Simulation summary

* CsAgSnCl6 (cesium silver tin chloride) in P312, trigonal: GGA-PBEsol unit cell volume 300.8 Å³, number of atoms in the cell 9
* Cd2SSe in Pmn21, orthorhombic: MACE-MPA-0 (machine-learned potential) unit cell volume 225.7 Å³, number of formula units Z 2
* Ti-Pd-Zn-Sn compound Ti3Pd8Zn2Sn3 in Pm-3m, cubic: r²SCAN unit cell volume 255.8 Å³, number of atoms in the cell 16
* Pb4Ta2O9 (lead tantalum oxide) in P63/m, hexagonal: MACE-MPA-0 (machine-learned potential) unit-cell volume (Z = 2) 507.6 Å³, volume per atom 16.92 Å³
* BP in P63/mmc, hexagonal: DFT-LDA unit cell volume 39.70 Å³, number of formula units Z 2
* K12BiInSn4O18 in Cm, monoclinic: r2SCAN+rVV10 volume of the conventional unit cell 1254 Å³, number of formula units Z 2
* Co2Ag3Cu3 in Amm2: MACE-MPA-0 (machine-learned potential) unit cell volume (Z = 2) 225.5 Å³
* LaScO3 in P3m1: GGA-PBEsol (remark: doubtful) unit-cell volume (Z = 1) 67.77 Å³
* ScNiZn in Pnma: r²SCAN unit cell volume 183.2 Å³, number of formula units Z 4
* Cu-Al compound CuAl in Pm-3m, cubic: EAM (force field) unit cell volume (2 atoms) 27.99 Å³
* W2SiO6 in C2/m, monoclinic: r2SCAN+rVV10 unit cell volume (144 atoms) 1830 Å³
* ordered Ta0.5Nb0.5Ni in P4/mmm, tetragonal: rSCAN cell volume V (4 atoms) 56.04 Å³